tetragonal MoPd4Pt4 (I4/mmm) was studied in r2SCAN meta-GGA, where its calculated band gap equals 0.00 eV.
Within r2SCAN meta-GGA, triclinic Pd4Au2Al (P1) is found to have a states at the Fermi level of 0.34 per eV per atom.
Within r2SCAN meta-GGA, rhombohedral Pd2CuGe4 (R-3m) is found to have a mean Bader charge (Pd) of -0.49 e, a mean Bader charge (Cu) of -0.02 e and a mean Bader charge (Ge) of 0.25 e.
Within r2SCAN meta-GGA, CaMgSn5 (Cmmm) is found to have an interband ε2 (3 eV) of 8.2 and an interband ε2 (5 eV) of 4.0.
tetragonal Sr2Ag3AuSn4 (P-4m2) was studied in r2SCAN meta-GGA, where its colour CIELAB (L*) equals 71, its colour CIELAB (a*) equals 12, its colour CIELAB (b*) equals -4 and its colour CIELAB (C*) equals 13.
The (110) surface of TaPt (P4/mmm) (13.8 Å film) was studied in HSE06 hybrid DFT, where its work function equals 4.53 eV.
rhombohedral Cs2O (R-3m) was studied in r²SCAN+rVV10, where its exfoliation energy equals 12.2 meV/Å², its exfoliation energy equals 60 meV/atom, its layer ionisation energy equals 1.82 eV and its layer electron affinity equals 0.83 eV.
monoclinic Tl2MoO4 (C2) was studied in r2SCAN meta-GGA, where its bulk over shear modulus equals 2.17, its longitudinal sound speed equals 2.30 km/s, its transverse sound speed equals 1.23 km/s, its mean sound speed equals 1.37 km/s, its Debye temperature equals 152 K and its minimum lattice thermal conductivity equals 0.37 W/(m K).
tetragonal MgBeZn2O4 (I-42m) was studied in r2SCAN meta-GGA, where its lattice constant a equals 4.389 Å and its lattice constant c equals 8.617 Å.
Within r2SCAN meta-GGA, tetragonal SrAl3Ge (I4mm) is found to have a reflectance (450 nm) of 55 %, a reflectance (550 nm) of 60 %, a reflectance (633 nm) of 56 % and a reflectance (650 nm) of 56 %.
tetragonal TaV4W5 (P4/mmm) was studied in r2SCAN meta-GGA, where its nearest neighbours (V–W) equals 2.66 Å and its nearest neighbours (Ta–W) equals 2.77 Å.
rhombohedral NaAg2CeBr6 (R3) was studied in r²SCAN+U, where its magnetisation equals 0.038 T.
beta-AgVO3 (Cm) was studied in r2SCAN meta-GGA, where its electron Frohlich coupling equals 3.81, its electron polaron binding equals 202 meV, its electron polaron mass equals 11 m_e, its hole Frohlich coupling equals 5.55 and its mean longitudinal polar phonon equals 52 meV.
rhombohedral Mg2Ni3Cu (R-3m) was studied in r2SCAN meta-GGA, where its resistivity times mean free path along worst axis equals 10.3 ×10⁻¹⁶ Ω m².
The N–Sr complex (N_O–Sr_Hf) in monoclinic HfO2 (P2_1/c) was studied in r2SCAN meta-GGA (remark: N_O–Sr_Hf(0) has rearranged away from the named sites; the host may rearrange around N_O–Sr_Hf(0)), where its binding energy (positive if they attract) (N_O(+2) + Sr_Hf(-2) → N_O–Sr_Hf(0)) equals 1.61 eV.
Within r2SCAN meta-GGA, orthorhombic Ti5VIr6 (Immm) is found to have a largest atomic moment of 1.50 μB, a magnetisation of 0.00 T, a size of the spin polarisation at Fermi level of 0.00 % and a lead of parallel spins over the best other order of -29 meV per magnetic atom.
ScIr2PdB (P4/mmm) was studied in r2SCAN meta-GGA, where its shear modulus equals 89.5 GPa, its Young's modulus equals 237 GPa, its Poisson ratio equals 0.32, its density equals 12.8 g/cm³, its hydrostatic bulk modulus equals 223 GPa and its universal anisotropy index equals 1.3.
Within vdW-DF2, a neutral Co antisite on the Ti site (Co_Ti) (site 2 of 2) in tetragonal Ti2Co2Ni2GaAl (P-4m2) (simulation box of 32 atoms) is found to have a density of states within about 0.4 eV of the Fermi level of 0.909 states/eV per atom, a spin polarisation near the Fermi level of -11.24 %, a net spin moment of the cell of 3.761 μB and a largest spin moment on one atom of 0.981 μB.
Within r2SCAN meta-GGA, tetragonal Nb2Ru3Ga (P4/mmm) is found to have a hydrostatic bulk modulus of 235 GPa.
orthorhombic Pd3AuSn2 (Pmc2_1) was studied in r2SCAN meta-GGA, where its reflectance (450 nm) equals 47 %, its reflectance (550 nm) equals 53 %, its reflectance (633 nm) equals 59 % and its reflectance (650 nm) equals 60 %.
Within r2SCAN meta-GGA, hexagonal RhB (P-6m2) (remark: doubtful: two programs disagree under PBEsol) is found to have a density of 9.099 g/cm³.
Within r2SCAN meta-GGA, monoclinic TlSr2RuO6 (C2/m) is found to have a magnetic moment of 0.00 μB/atom.
The neutral N vacancy (V_N) in tetragonal La2RuAgN (P4/mmm) (N-rich) was studied in r2SCAN meta-GGA, where its unrelaxed formation energy equals 3.95 eV and its change of net moment equals 0.0 μB.
La2Au4Ga3Si (P-4m2) was studied in r2SCAN meta-GGA, where its mean Bader charge (La) equals 1.64 e, its mean Bader charge (Au) equals -1.14 e, its mean Bader charge (Ga) equals 0.33 e and its mean Bader charge (Si) equals 0.30 e.